## C12H12CuN2O2S (P-1)
r2SCAN+rVV10 results
NN H–C separation: 1.08 Å
NN N–C separation: 1.18 Å
NN C–O separation: 1.35 Å
shortest C–C bond length: 1.37 Å
NN C–S separation: 1.62 Å
NN N–Cu separation: 1.91 Å

## InAlSb₂ (No. 160), conduction electrons
r2SCAN + SOC results
remark: The undoped crystal's own electrons and holes change the coefficient by 10 μV/K or more up to 10¹⁸ per cm³ at 900 K, and the second set's often at heavier doping and lower temperature too. Those values hang on the gap, and on giving electrons and holes the same relaxation time. r2SCAN usually makes a gap too narrow. HSE06 gives these bands a gap of 0.91 eV
maximum S²σ/τ at 300 K: 9.8 ×10¹⁰ W/(m K² s)
maximum S²σ/τ at 600 K: 40 ×10¹⁰ W/(m K² s)
maximum S²σ/τ at 900 K: 89 ×10¹⁰ W/(m K² s)

## C4H9Br2NO2 (P212121)
r2SCAN+rVV10 results
distance to the convex hull: 190 meV atom⁻¹
cohesive energy per atom: 4.05 eV per atom
calculated density: 2.09 g/cc

## ZrPd5Sb (P4/mmm)
r²SCAN results
shear modulus: 48.8 GPa
Young modulus: 132 GPa
Poisson ratio: 0.35
calculated density: 10.1 g/cc
bulk modulus −V(∂P/∂V): 151 GPa
universal elastic anisotropy index: 0.55

## Ca₃Te₂Se (No. 71), temp. 600 K
r2SCAN+rVV10 results
phonon frequency below which 50% of the heat is carried: 48 cm-1
phonon frequency below which 90% of the heat is carried: 94 cm-1

## SrYPt₂Zn₂ (No. 164)
r²SCAN results
E_f: -0.89 eV per atom

## EuBe₂(BO₃)₂ (No. 70)
r²SCAN results
n-type DOS effective mass: 0.32 mₑ
conduction-band effective DOS at 300 K: 4.5e+18 per cm³
energy offset of the next same-spin conduction band: 0.37 eV
absolute energy difference between the majority- and minority-spin conduction band edges: 0.32 eV
hole DOS effective mass: 45 mₑ
NV (300 K): 7.7e+21 per cm³

## Sr₂RhCu₂ (No. 71)
r²SCAN results
Vzz(Cu): 5.89 ×10²¹ V/m²
asymmetry parameter η of the Cu EFG tensor: 0.01
absolute value of eQV_zz/h at the copper nucleus: 31.3 MHz
highest nuclear quadrupole resonance frequency of copper: 15.7 MHz

## TiRhPdPt (No. 47)
r²SCAN results
E_f: -0.77 eV per atom

## Ca₃Ir₄Ge₁₃ (No. 223), 193Ir nuclear gamma resonance (NGR) spectrum
r²SCAN results
Ir isomer shift relative to Ir metal: -0.12 mm/s

## Hf₂Zn₃ (001) surface (No. 63), 6.3-Å-thick slab
HSE results
remark: doubtful: it includes the strain energy of another functional's geometry
surface energy γ: 1.73 J m-2

## Mg₂Rh₂Si (100) surface (No. 127), 9.1-Å-thick slab
LDA results
average DOS within approximately ±0.2 eV of the Fermi level: 0.545 states/eV per atom

## Pd₈Bi₄Se (No. 25)
r²SCAN results
E_f: -0.20 eV per atom

## Ti₂MoPt (No. 225)
HSE results
computed electronic band gap: 0.00 eV

## K₂AgCaCl₅ (No. 36)
r2SCAN+rVV10 results
distance to the convex hull: 11 meV atom⁻¹
cohesive energy per atom: 3.64 eV per atom
calculated density: 2.83 g/cc

## Bi3Al5S12 (Ia-3d)
r²SCAN results
square root of the per-axis mean-square displacement (MSD) of Bi at 298 K: 0.143 Å
square root of the per-axis mean-square displacement (MSD) of Al at 298 K: 0.093 Å
square root of the per-axis mean-square displacement (MSD) of S at 298 K: 0.091 Å

## Bi12MnO20 (C2)
r2SCAN+U results
Vzz(Mn): -8.55 ×10²¹ V/m²
asymmetry parameter η of the Mn EFG tensor: 0.95
absolute value of eQV_zz/h at the manganese nucleus: 68.3 MHz
highest nuclear quadrupole resonance frequency of manganese: 18.2 MHz

## C14 Laves phase EuMg₂
r²SCAN results
K0: 29 GPa

## ZrMn₆Ge₆ (No. 191)
r²SCAN results
K0: 144 GPa

## YMg₉Zn₃ (No. 12)
r²SCAN results
unscreened Drude plasma energy: 4.68 eV
lowest bare plasma energy over all polarisations: 4.00 eV
ħω of the lowest plasmon: 11.41 eV
Q_LSP (−ε′/ε″) at 633 nm: 0.95
solar absorptivity of the opaque material: 24 %
luminous transmittance T_lum for a 10 nm thin film: 17 %

## Li2AgSn (F-43m)
PBEsol + SOC results
critical temperature for superconductivity with Coulomb parameter μ* = 0.10: 0.17 K
critical temperature for superconductivity with Coulomb parameter μ* = 0.16: 0.00 K

## SrIn2As2 (P63/mmc)
HSE results
computed smallest direct gap: 0.27 eV
computed band gap including spin-orbit coupling: 0.25 eV
computed smallest direct gap including spin–orbit coupling (SOC): 0.25 eV

## CuSbTe (No. 12)
r2SCAN+rVV10 results
electronic density of states N(EF) with SO coupling: 0.09 per eV per atom

## SnGe (P21/m), (20-1) surface
r²SCAN results
surface energy γ: 0.84 J m-2